First-principles data

Calculations on monoclinic AlGaHfMoO8 (Cm, No. 8) with PET-OMat-S+D3(BJ) (machine-learned potential) yield a cell volume V (24 atoms) of 297.8 Å³.

With DFT-PBEsol, we obtain for rhombohedral K4BeBi2 (R-3m, No. 166) a unit-cell volume (hexagonal axes) of 866.6 Å³ and a number of formula units Z of 3.

Calculations on orthorhombic Zr3GeSi (Cmmm, No. 65) with DFT-r2SCAN yield a cell volume V (20 atoms) of 382.2 Å³.

Calculations on CdB4Ge (Pmmm) with PET-MAD-S 1.6 (machine-learned potential) yield a unit-cell volume (6 atoms) of 65.12 Å³.

With DFT-r2SCAN, we obtain for hexagonal Mg2InC (P63/mmc, No. 194) a cell volume V (Z = 2) of 149.5 Å³ and a volume per atom of 18.69 Å³.

With r2SCAN+rVV10, we obtain for monoclinic NaMg2BiSe (P21/c, No. 14) a volume of the conventional unit cell of 542.8 Å³ and a number of atoms in the cell of 20.

Calculations on trigonal InAl2P3 (P3m1, No. 156) with DFT-PBE yield a volume of the conventional unit cell of 137.6 Å³, a number of atoms in the cell of 6 and a volume per atom of 22.93 Å³.

With DFT-PBEsol, we obtain for orthorhombic FePt (Amm2, No. 38) a volume of the unit cell (12 atoms) of 161.7 Å³.

With r2SCAN+SOC, we obtain for orthorhombic AlInGa2As3Sb (Amm2, No. 38) a unit cell volume of 411.7 Å³ and a number of formula units Z of 2.

Calculations on cubic MoAl12 (Im-3, No. 204) with DFT-PBEsol yield a volume of the unit cell of 427.9 Å³ and a number of formula units Z of 2.

Calculations on trigonal KEuAg2As2 (P-3m1, No. 164) with DFT-PBEsol yield a volume of the conventional unit cell of 146.6 Å³, a number of formula units Z of 1 and a volume per atom of 24.44 Å³.

With DFT-r2SCAN, we obtain for monoclinic Sc6AsS3 (P21/m, No. 11) a conventional cell volume (Z = 2) of 393.4 Å³ and a volume per atom of 19.67 Å³.